DFT results

| Crystal | Symmetry | System | Functional | Remark | Result |
|---|---|---|---|---|---|
| ZrTi2Ni9 | R-3m | electrons | HSE06 + SOC | - | maximum S²σ/τ at 300 K 0.32 ×10¹⁰ W/(m K² s); maximum S²σ/τ at 600 K 0.093 ×10¹⁰ W/(m K² s) |
| MnInAlTe4 | I-4, #82 | - | r2SCAN+rVV10 | - | E_hull 0.0 meV per atom; cohesive energy per atom 3.35 eV atom⁻¹; mass density 5.06 g/cm³; ΔH_f (incl. SOC) -0.502 eV atom⁻¹ |
| ordered Sn0.5Ge0.5S | Pmn21, #31 | - | r2SCAN and r2SCAN+rVV10 | - | refractive index for light polarized along the a axis 3.560; n (E ∥ b) 3.480; n (E ∥ c) 3.331 |
| LiNiGa2 | Fm-3m, #225 | spin-orbit: if heavy | r2SCAN meta-GGA | - | minimum over directions of the phonon-limited resistivity ρ at 300 K (r2SCAN, with SOC correction if any) 7.17 μΩ·cm; maximum-to-minimum directional resistivity ratio from r2SCAN with any spin-orbit coupling correction 1.00; phonon-limited resistivity at 77 K from the Ziman formula (r2SCAN, including any spin-orbit correction) 1.13 μΩ·cm; (1/ρ)(dρ/dT) of the phonon-limited resistivity at 300 K in r2SCAN with any SOC correction 0.365 % per K; Drude relaxation time at 300 K (r2SCAN, with any spin-orbit correction) 12.9 fs; unscreened free-carrier plasma energy (r2SCAN meta-GGA, any SOC correction included) 7.26 eV |
| ordered Mg0.5Zn0.5Se | Cm, #8 | substitutional Li impurity at the Mg site (Li_{Mg}), at (0, 0, 0), Wyckoff 2a | r2SCAN+rVV10 with HSE06 band edges | further charges may be stable | transition level ε(0/−) measured from the VBM 0.66 eV; transition level ε(0/−) measured down from the CBM 2.33 eV |
| Sc2(SO4)3 | R-3c, #167 | neutral vacant Sc site (Va_{Sc}), Sc-rich conditions | r2SCAN meta-GGA | - | formation energy without structural relaxation 16.52 eV; total magnetic moment change ΔM 3 μ_B |
| Ag4TeO5 | I4/m, #87 | - | r2SCAN + SOC | The undoped crystal's own electrons and holes change the coefficient by 10 μV/K or more up to 10¹⁹ per cm³ at 300 K, up to 10²¹ at 600 K and up to 10²¹ at 900 K, and the second set's often at heavier doping and lower temperature too. Those values, of which some even have their sign reversed, hang on the gap, and on giving electrons and holes the same relaxation time. r2SCAN usually makes a gap too narrow. HSE06 gives these bands a gap of 0.86 eV | undoped conductivity σ divided by scattering time τ at 300 K 0.25 ×10¹⁸ per Ω m s; undoped conductivity σ divided by scattering time τ at 600 K 2.1 ×10¹⁸ per Ω m s; undoped conductivity σ divided by scattering time τ at 900 K 5.2 ×10¹⁸ per Ω m s |
| Ti2Fe3Ge | P63/mmc | - | r2SCAN meta-GGA | - | Fermi-level DOS projected onto Ti 3d orbitals (per eV per Ti atom) 0.49; Fermi-level DOS projected onto Fe 3d orbitals (per eV per Fe atom) 0.27; Fermi-level DOS projected onto Ge 4s orbitals (per eV per Ge atom) 0.014; Fermi-level DOS projected onto Ge 4p orbitals (per eV per Ge atom) 0.16 |